Crystal  Symmetry  Theory  Result
BaCe2MnS5  I4/mcm, #140  DFT-r2SCAN  absolute value of the nuclear quadrupole coupling constant of manganese 28.6 MHz; position of the highest-frequency peak in the manganese NQR spectrum 8.56 MHz
LaNiGa  C2/m, #12  DFT-r2SCAN  absolute value of the nuclear quadrupole coupling constant of nickel 36.4 MHz; position of the highest-frequency peak in the nickel NQR spectrum 18.5 MHz; Vzz at the Ga nucleus -6.81 ×10²¹ V/m²; electric field gradient asymmetry η at the gallium nucleus 0.96; absolute value of the nuclear quadrupole coupling constant of gallium 28.2 MHz; position of the highest-frequency peak in the gallium NQR spectrum 16.1 MHz
LiCrSi2O6 pyroxene  C2/c, #15  r2SCAN+U  absolute value of the nuclear quadrupole coupling constant of chromium 4.14 MHz; position of the highest-frequency peak in the chromium NQR spectrum 2.10 MHz; Vzz at the Si nucleus -2.52 ×10²¹ V/m²; electric field gradient asymmetry η at the silicon nucleus 0.39
AcInIO6  P312, #149  DFT-r2SCAN  absolute value of the nuclear quadrupole coupling constant of oxygen 6.59 MHz; position of the highest-frequency peak in the oxygen NQR spectrum 1.89 MHz
Cu2GaSnTe4  I-42m  r2SCAN+rVV10  absolute value of the nuclear quadrupole coupling constant of gallium 8.80 MHz; position of the highest-frequency peak in the gallium NQR spectrum 4.40 MHz; Vzz at the Sn nucleus 0.94 ×10²¹ V/m²; electric field gradient asymmetry η at the tin nucleus 0.00; Vzz at the Te nucleus -25.3 ×10²¹ V/m²; electric field gradient asymmetry η at the tellurium nucleus 0.75
K2HfBr2Cl4  C2/m, #12  r2SCAN+rVV10  absolute value of the nuclear quadrupole coupling constant of hafnium 796 MHz; position of the highest-frequency peak in the hafnium NQR spectrum 170 MHz; Vzz at the Br nucleus 12.1 ×10²¹ V/m²; electric field gradient asymmetry η at the bromine nucleus 0.11; absolute value of the nuclear quadrupole coupling constant of bromine 90.5 MHz; position of the highest-frequency peak in the bromine NQR spectrum 45.3 MHz
Cu2Ge2AsP3  C2, #5  DFT-r2SCAN  absolute value of the nuclear quadrupole coupling constant of germanium 4.55 MHz; position of the highest-frequency peak in the germanium NQR spectrum 0.733 MHz; Vzz at the As nucleus -11.9 ×10²¹ V/m²; electric field gradient asymmetry η at the arsenic nucleus 0.78; absolute value of the nuclear quadrupole coupling constant of arsenic 89.4 MHz; position of the highest-frequency peak in the arsenic NQR spectrum 49.0 MHz
Ni3InGa2  P6/mmm, #191  DFT-r2SCAN  absolute value of the nuclear quadrupole coupling constant of indium 662 MHz; position of the highest-frequency peak in the indium NQR spectrum 110 MHz; Vzz at the Ga nucleus -11.4 ×10²¹ V/m²; electric field gradient asymmetry η at the gallium nucleus 0.00; absolute value of the nuclear quadrupole coupling constant of gallium 47.0 MHz; position of the highest-frequency peak in the gallium NQR spectrum 23.5 MHz
Ni5CuGa3  P63/mcm, #193  DFT-r2SCAN  absolute value of the nuclear quadrupole coupling constant of gallium 20.9 MHz; position of the highest-frequency peak in the gallium NQR spectrum 10.8 MHz
Li4Be3(PO4)3I  P-43n, #218  DFT-r2SCAN  absolute value of the nuclear quadrupole coupling constant of oxygen 5.84 MHz; position of the highest-frequency peak in the oxygen NQR spectrum 1.72 MHz; Vzz at the I nucleus 0.00 ×10²¹ V/m²
CsTlNiBr6  P312, #149  r2SCAN+U+rVV10  absolute value of the nuclear quadrupole coupling constant of bromine 189 MHz; position of the highest-frequency peak in the bromine NQR spectrum 103 MHz
Er2GeI2  P-3m1  r2SCAN+rVV10  absolute value of the nuclear quadrupole coupling constant of iodine 17.3 MHz; position of the highest-frequency peak in the iodine NQR spectrum 5.18 MHz
ThH2S  Pmmn  DFT-r2SCAN  absolute value of the nuclear quadrupole coupling constant of hydrogen 0.034 MHz; position of the highest-frequency peak in the hydrogen NQR spectrum 0.027 MHz; Vzz at the S nucleus 1.03 ×10²¹ V/m²; electric field gradient asymmetry η at the sulfur nucleus 0.33; absolute value of the nuclear quadrupole coupling constant of sulfur 1.72 MHz; position of the highest-frequency peak in the sulfur NQR spectrum 0.876 MHz
Sc3CuZn2  Cmmm, #65  DFT-r2SCAN  absolute value of the nuclear quadrupole coupling constant of zinc 0.270 MHz; position of the highest-frequency peak in the zinc NQR spectrum 0.076 MHz
Ca3AuGa3Ge2  P-62m, #189  DFT-r2SCAN  absolute value of the nuclear quadrupole coupling constant of gallium 19.0 MHz; position of the highest-frequency peak in the gallium NQR spectrum 9.54 MHz; Vzz at the Ge nucleus -15.8 ×10²¹ V/m²; electric field gradient asymmetry η at the germanium nucleus 0.00; absolute value of the nuclear quadrupole coupling constant of germanium 74.7 MHz; position of the highest-frequency peak in the germanium NQR spectrum 12.4 MHz
Hf3Pd4Ge2Si2  Immm  DFT-r2SCAN  absolute value of the nuclear quadrupole coupling constant of germanium 40.9 MHz; position of the highest-frequency peak in the germanium NQR spectrum 6.78 MHz; Vzz at the Si nucleus -1.73 ×10²¹ V/m²; electric field gradient asymmetry η at the silicon nucleus 0.36